Na$_3$VO$_3$S (R3c) by r2SCAN+rVV10 -> total magnetic moment per atom 0.0 μ_B/atom
Sr$_2$Mg$_3$CdAs$_4$ (P3m1) by r2SCAN+rVV10 -> total magnetic moment per atom 0.0 μ_B/atom
Pt$_4$SeS$_3$ (P$\bar{4}$m2) by DFT-r2SCAN -> total magnetic moment per atom 0.0 μ_B/atom
Li$_8$SnO$_6$ (R$\bar{3}$) by DFT-PBE -> total magnetic moment per atom 0.0 μ_B/atom